Calculated properties

MACE-MPA-0 (machine-learned potential) predicts that monoclinic Mg3CdZn2O6 (space group Cm) has a cell volume of 253.5 Å³, a number of formula units Z of 2 and a volume per atom of 10.56 Å³.
PBE gives monoclinic LiFeAs2O7 (space group C2) a cell volume (22 atoms) of 268.1 Å³ and a volume per atom of 12.19 Å³.
PBEsol predicts that rhombohedral NaNbSe3 (space group R-3) has a cell volume (hexagonal axes) of 753.4 Å³ and a number of formula units Z of 6.
PET-OMAD-S (machine-learned potential) gives Cd2SSe (space group P3m1) a cell volume of 105.6 Å³, a number of formula units Z of 1 and a volume per atom of 26.40 Å³.